Within r²SCAN+rVV10, monoclinic K2InAs2 (space group C2/m, No. 12) is found to have a unit cell volume of 590.8 Å³ and a number of formula units Z of 4.
Within HSEsol, orthorhombic CsGeB3O7 (space group Pna2_1, No. 33) is found to have a unit cell volume (Z = 4) of 652.8 Å³.
Within r2SCAN, monoclinic Ba3Zn4Ga2 (space group C2/m, No. 12) is found to have a unit cell volume (18 atoms) of 495.7 Å³.
Within PET-OMAD-S (machine-learned potential), trigonal SrZn2P2 (space group P-3m1, No. 164) is found to have a unit cell volume of 99.39 Å³ and a number of atoms in the cell of 5.
Within MACE-MPA-0 (machine-learned potential), SnSi3Ge4 (space group Pm) is found to have a unit cell volume of 187.3 Å³ and a number of atoms in the cell of 8.
tetragonal La4Al2O (space group I4/mmm, No. 139) was studied in r2SCAN, where its unit cell volume equals 404.3 Å³ and its number of atoms in the cell equals 14.
Zr5Ir (space group Cmmm) was studied in PET-OMat-S (machine-learned potential), where its unit cell volume equals 247.4 Å³ and its number of formula units Z equals 2.
Within r2SCAN, monoclinic AgBi3O6 (space group P2_1/c, No. 14) is found to have a unit cell volume of 313.0 Å³ and a number of atoms in the cell of 20.